First-principles data

formula & space group & theory & theoretical energy gap [eV] & experiment \\
\hline
4H-tin diselenide & - & revM11 & 5.4 & SnSe2 (phase not stated): band gap = 1.0 eV (single crystal, indirect, forbidden transitions, optical absorption) \\
La$_{2}$SnTe & C2/c & HSE06 & 0.0 & - \\